When Na2ThSb2 (space group P-3m1) is calculated with r2SCAN+SOC, the unit-cell volume (Z = 1) is 158.5 Å³.
We ran GGA-PBEsol on NbVO4 (space group Cmmm) and found that its unit-cell volume is 129.2 Å³ and its number of formula units Z is 2.